Calculated properties

According to r²SCAN+rVV10, Pb3Te2Cl2 in C2/m has a mean Bader charge (Pb) of 0.96 e, a mean Bader charge (Te) of -0.74 e and a mean Bader charge (Cl) of -0.70 e.